DFT results

Formula; Space group; Theory; Result
W3Ni; P-1; r2SCAN meta-GGA; "unit cell volume 1163 Å³; number of atoms in the cell 80; volume per atom 14.54 Å³"
Co2Zn3O5; P-1; PBE+U; conventional cell volume (10 atoms) 100.8 Å³